With PET-MAD-S 1.6+D3(BJ) (machine-learned potential), we obtain for LaFBr$_2$ (space group P6$_3$/mmc, No. 194) a lowest Γ-point phonon frequency excluding acoustic modes (imaginary reported as negative) of 19.64 1/cm.